Ni5GeSe2 (space group I4/mmm) was studied in r2SCAN+rVV10, where its zz component of the Ge electric-field-gradient tensor in its principal axis system equals -1.59 ×10²¹ V/m², its ηQ(Ge) equals 0.00, its Ge NQCC (absolute value) equals 7.51 MHz, its Ge NQR frequency ν_NQR (highest line) equals 1.25 MHz, its zz component of the Se electric-field-gradient tensor in its principal axis system equals -2.87 ×10²¹ V/m² and its ηQ(Se) equals 0.00.

C28H24N2O4S4 (space group P-1) was studied in r2SCAN+rVV10, where its ΔE_hull equals 189 meV/atom, its cohesion energy equals 5.05 eV/atom and its volumetric mass density equals 1.56 g/cm^3.

Within DFT-r2SCAN, HfTi2Ni3PdAs4 (space group Pm) is found to have a Hf 5d projected DOS at the Fermi level (states/eV per Hf atom) of 0.26, a Ti 3d projected DOS at the Fermi level (states/eV per Ti atom) of 0.49, a Ni 3d projected DOS at the Fermi level (states/eV per Ni atom) of 0.20, a Pd 4d projected DOS at the Fermi level (states/eV per Pd atom) of 0.072, an As 4s projected DOS at the Fermi level (states/eV per As atom) of 0.006 and an As 4p projected DOS at the Fermi level (states/eV per As atom) of 0.064.

Within DFT-r2SCAN, LiNpN2 (space group I41/amd) is found to have a modulus of the Np atomic spin moment with SO coupling of 1.77 μB, a modulus of the N atomic spin moment with SO coupling of 0.16 μB and a total ms (with SOC) of 1.84 μB per formula unit.

Within N12-SX, Y5Sc3As4P4 (space group C2/m) is found to have an alloy formation enthalpy from the R-3m parent compounds Y5Sc3As8 and Y5Sc3P8 of 8.375 meV/atom.

Zn2HfSiO6 (space group R3) was studied in DFT-HSE06, where its calculated minimum direct band gap equals 5.378 eV.

A sheet of H2CoO2 (space group P-3m1) (1 layer) was studied in r2SCAN+rVV10, where its cleavage energy Ecl equals 0.7 J m-2.

Within revTPSS, orthorhombic Na2CrO4 (space group Cmcm) is found to have a volumetric mass density of 2.73 g/cm^3. As measured, it has a density of 2.723 g/cm³ (orthorhombic, 298 K).